Computed values

Al3InP4 in P-43m; ensemble Monte Carlo (on r²SCAN's valleys corrected by HSE06); electron drift velocity at 100 kV/cm and 600 K: 0.69 10⁷ cm/s